crystal  symmetry  system  method  remark  result
tetragonal La3Fe2Si2N3  I4/mmm  -  DFT (r2SCAN)  -  field gradient Vzz (Fe) -3.36 ×10²¹ V/m²; field gradient's asymmetry (Fe) 0.00; field gradient Vzz (Si) -1.40 ×10²¹ V/m²; field gradient's asymmetry (Si) 0.00
Ge2N2O  I4/mmm  -  DFT (LDA)  -  lowest optical phonon at the zone centre (negative if imaginary) 36.29 cm⁻¹
orthorhombic zinc selenite  Pnma  -  DFT (r2SCAN)  -  isochoric specific heat at 298 K 0.506 J/(g K)
tetragonal RbNa2TaSe4  I-42m  Br_Se, 1 in 16  MVS  doubtful  net spin moment of the cell 1 μB
normal spinel Mg2TiO4  Fd-3m  holes  r²SCAN + SOC  -  highest power factor over relaxation time (300 K) 45 ×10¹⁰ W/(m K² s); highest power factor over relaxation time (600 K) 50 ×10¹⁰ W/(m K² s); highest power factor over relaxation time (900 K) 49 ×10¹⁰ W/(m K² s)
Ba2OHI  -  slab model of the (100) surface, about 12 Å thick (on the ordered crystal's own axes), with Sr for the outermost Ba  hybrid DFT (HSE06)  -  ionization potential 5.57 eV
CuB0.875Ga0.125Se2  I-42d  random solid solution  hybrid DFT (HSE06)  -  theoretical band gap with spin-orbit coupling 2.42 eV
monoclinic La2PdRhO6  C2/m  -  DFT (r2SCAN)  -  formation energy -2.24 eV per atom